Calculated properties

| Crystal | Space group | Theory | Result |
|---|---|---|---|
| Cu<sub>3</sub>NbSSe<sub>3</sub> | R3m | r²SCAN | powder d 9.16 pm/V; largest d with pump and harmonic polarised alike 12.4 pm/V; Miller ratio 0.048 pm/V |
| SrAl2O4 | C2 | r²SCAN | powder d 0.35 pm/V; largest d with pump and harmonic polarised alike 0.63 pm/V; Miller ratio 0.065 pm/V |
| As<sub>2</sub>MgSr<sub>2</sub> | Cmc2<sub>1</sub> | r²SCAN | powder d 5.34 pm/V; largest d with pump and harmonic polarised alike 9.19 pm/V; Miller ratio 0.020 pm/V |
| alpha-V2O5 | Pmmn | r²SCAN+rVV10 | powder d 0.00 pm/V; largest d with pump and harmonic polarised alike 0.00 pm/V |
| BaF<sub>8</sub>Mg<sub>2</sub>Sr | I-4 | r²SCAN | powder d 0.02 pm/V; largest d with pump and harmonic polarised alike 0.03 pm/V; Miller ratio 0.017 pm/V |
| bismuth orthoniobate (BiNbO<sub>4</sub>) | Cmc2<sub>1</sub> | r²SCAN | powder d 10.3 pm/V; largest d with pump and harmonic polarised alike 18.0 pm/V; Miller ratio 0.087 pm/V |
| MgCd3Te4 | P-43m | r²SCAN | powder d 36.3 pm/V; largest d with pump and harmonic polarised alike 49.5 pm/V; refractive index 2.587; Miller ratio 0.197 pm/V |
| B<sub>3</sub>LiS<sub>6</sub>Sr | Cc | r²SCAN | powder d 3.19 pm/V; largest d with pump and harmonic polarised alike 4.86 pm/V; Miller ratio 0.110 pm/V |